Simulation summary

compound  space group  functional  result
ScMg3Zr2  C2/m  r²SCAN  energy above hull 59 meV/atom; cohesive energy 3.41 eV/atom; states at Fermi level 0.90 per eV per atom; unenhanced Sommerfeld coefficient 12.72 mJ/(mol K²); density 3.62 g/cm³
AgPSe3  P21/c  r2SCAN+rVV10  energy above hull 53 meV/atom; cohesive energy 3.03 eV/atom; states at Fermi level 0.19 per eV per atom; unenhanced Sommerfeld coefficient 2.25 mJ/(mol K²); density 5.32 g/cm³
CrRuRh2  I4/mmm  r²SCAN  energy above hull 43 meV/atom; cohesive energy 5.24 eV/atom; states at Fermi level 0.65 per eV per atom; unenhanced Sommerfeld coefficient 6.12 mJ/(mol K²); density 10.97 g/cm³
HfAsP  P4/nmm  r²SCAN  energy above hull 52 meV/atom; cohesive energy 5.11 eV/atom; states at Fermi level 0.35 per eV per atom; unenhanced Sommerfeld coefficient 2.46 mJ/(mol K²); density 9.02 g/cm³; formation energy with spin-orbit coupling -0.905 eV/atom
CuAgAuZn3  P21/m  r²SCAN  energy above hull 109 meV/atom; cohesive energy 2.47 eV/atom; states at Fermi level 0.26 per eV per atom; unenhanced Sommerfeld coefficient 3.72 mJ/(mol K²); density 10.48 g/cm³; formation energy with spin-orbit coupling -0.043 eV/atom
CaLa2Pd4Ga3  P-4m2  r²SCAN  energy above hull 65 meV/atom; cohesive energy 4.29 eV/atom; states at Fermi level 0.64 per eV per atom; unenhanced Sommerfeld coefficient 15.0 mJ/(mol K²); density 7.52 g/cm³
TaMnIr2  P4/mmm  r²SCAN  energy above hull 0.0 meV/atom; cohesive energy 6.96 eV/atom; states at Fermi level 0.54 per eV per atom; unenhanced Sommerfeld coefficient 5.08 mJ/(mol K²); density 17.39 g/cm³; formation energy with spin-orbit coupling -0.604 eV/atom
CaAg2SbS4  I-4m2  r²SCAN  energy above hull 70 meV/atom; cohesive energy 3.48 eV/atom; states at Fermi level 0.36 per eV per atom; unenhanced Sommerfeld coefficient 6.72 mJ/(mol K²); density 5.01 g/cm³; formation energy with spin-orbit coupling -0.702 eV/atom
BaTa2Nb2O6  P4/mmm  r²SCAN  energy above hull 10 meV/atom; cohesive energy 7.03 eV/atom; states at Fermi level 0.18 per eV per atom; unenhanced Sommerfeld coefficient 4.6 mJ/(mol K²); density 9.05 g/cm³; formation energy with spin-orbit coupling -2.675 eV/atom
Ti4FeCo  Cmmm  r²SCAN  energy above hull 40 meV/atom; cohesive energy 4.86 eV/atom; states at Fermi level 0.82 per eV per atom; unenhanced Sommerfeld coefficient 11.64 mJ/(mol K²); density 5.87 g/cm³
La2Zn4Ga3Al  P-4m2  r²SCAN  energy above hull 9 meV/atom; cohesive energy 3.15 eV/atom; states at Fermi level 0.29 per eV per atom; unenhanced Sommerfeld coefficient 6.8 mJ/(mol K²); density 6.60 g/cm³
MgPd2Bi  P4/mmm  r²SCAN  energy above hull 81 meV/atom; cohesive energy 3.48 eV/atom; states at Fermi level 0.36 per eV per atom; unenhanced Sommerfeld coefficient 3.36 mJ/(mol K²); density 10.04 g/cm³; formation energy with spin-orbit coupling -0.387 eV/atom
UIrGa5  P4/mmm  r²SCAN  energy above hull 0.0 meV/atom; cohesive energy 4.36 eV/atom; states at Fermi level 0.18 per eV per atom; unenhanced Sommerfeld coefficient 2.94 mJ/(mol K²); density 10.23 g/cm³; formation energy with spin-orbit coupling -0.539 eV/atom
CaMg2Rh  Pnma  r²SCAN  energy above hull 0.0 meV/atom; cohesive energy 3.12 eV/atom; states at Fermi level 0.45 per eV per atom; unenhanced Sommerfeld coefficient 4.28 mJ/(mol K²); density 3.65 g/cm³
K4MnNp3S8  R-3m  r2SCAN+rVV10  energy above hull 19 meV/atom; cohesive energy 4.67 eV/atom; states at Fermi level 0.19 per eV per atom; unenhanced Sommerfeld coefficient 7.2 mJ/(mol K²); density 4.78 g/cm³; formation energy with spin-orbit coupling -1.737 eV/atom
BaPdAgSb2  I-4m2  r2SCAN+rVV10  energy above hull 64 meV/atom; cohesive energy 3.79 eV/atom; states at Fermi level 0.28 per eV per atom; unenhanced Sommerfeld coefficient 3.25 mJ/(mol K²); density 7.72 g/cm³; formation energy with spin-orbit coupling -0.696 eV/atom